DFT results

## NiCN2 [P-6m2]
DFT-LDA results
largest atomic spin magnetic moment: 0.000 μ_B